Computed values

## rhombohedral AgTaO3 (silver tantalate) (R-3c, #167)
CHGNet 0.3.0 (machine-learned potential) results
cell volume V (hexagonal axes): 374.5 Å³
number of atoms in the cell: 30

## tetragonal SrTe2 (I4/mcm, #140)
GGA-PBEsol results
cell volume V (12 atoms): 401.5 Å³

## tetragonal PtLa2 (I4/mcm, #140)
MS0 results
cell volume V (12 atoms): 346.4 Å³

## monoclinic NbTaAs2 (Pc, #7)
B3LYP results
cell volume V: 143.5 Å³
number of formula units Z: 2
volume per atom: 17.94 Å³

## cubic SnRuTi2 (F-43m, #216)
r2SCAN meta-GGA results
cell volume V (16 atoms): 263.2 Å³

## La6Fe9Al5 (I4/mcm)
r2SCAN meta-GGA results
cell volume V (80 atoms): 1656 Å³

## CH3Cl (P21/c)
rVV10 results
cell volume V (20 atoms): 242.0 Å³

## LaHgGa (P63/mmc)
PET-OMat-S (machine-learned potential) results
cell volume V (6 atoms): 154.1 Å³

## cubic TaSc6SbO2 (Fm-3m, #225)
SevenNet-0 (machine-learned potential) results
cell volume V: 719.6 Å³
number of formula units Z: 4
volume per atom: 17.99 Å³

## cubic LaKCs2I6 (Fm-3m, #225)
GGA-PBEsol results
cell volume V: 2082 Å³
number of atoms in the cell: 40

## Sr3Ce2HfAs6 (C2/m)
r²SCAN+rVV10 results
cell volume V (24 atoms): 647.5 Å³
volume per atom: 26.98 Å³

## tetragonal ZnAg5P (P4/mmm, #123)
PET-OMat-S (machine-learned potential) results
cell volume V (Z = 1): 125.8 Å³

## CuTaS2 (P63mc)
GGA-PBE results
cell volume V (8 atoms): 131.5 Å³
volume per atom: 16.44 Å³

## Hg2AuNbF6 (P-31m)
r²SCAN+rVV10 results
cell volume V (10 atoms): 153.4 Å³

## PbSnO2 (R3m)
MACE-MPA-0 (machine-learned potential) results
cell volume V (hexagonal axes): 228.3 Å³
number of formula units Z: 3

## trigonal Ga2Cu2CaSr (P-3m1, #164)
r²SCAN+D3(BJ)+SOC results
cell volume V: 128.4 Å³
number of atoms in the cell: 6
volume per atom: 21.40 Å³

## monoclinic GaCd2CuTe4 (Cm, #8)
WC results
cell volume V (16 atoms): 498.2 Å³

## Pb2ScInS5 (Cmc21)
r2SCAN meta-GGA results
cell volume V (36 atoms): 872.6 Å³

## tetragonal WSi2 (I4/mmm)
SevenNet-l3i5 (machine-learned potential) results
cell volume V: 82.17 Å³
number of formula units Z: 2
volume per atom: 13.69 Å³

## monoclinic Al4Ca5 (C2/m, #12)
r2SCAN meta-GGA results
cell volume V: 529.2 Å³
number of atoms in the cell: 18

## Mg2RuZn3 (R-3m)
r2SCAN meta-GGA results
cell volume V (hexagonal axes, Z = 3): 283.1 Å³
volume per atom: 15.73 Å³

## orthorhombic Sc2CaS4 (Cmcm, #63)
r²SCAN+rVV10 results
cell volume V: 575.7 Å³
number of atoms in the cell: 28

## rhombohedral Ga4CdP4Te (R3m, #160)
PET-OMat-S+D3(BJ) (machine-learned potential) results
cell volume V (hexagonal axes): 672.6 Å³
number of formula units Z: 3

## Pt6SiGe (I-42m)
HSE06 hybrid DFT results
cell volume V (16 atoms): 237.9 Å³
volume per atom: 14.87 Å³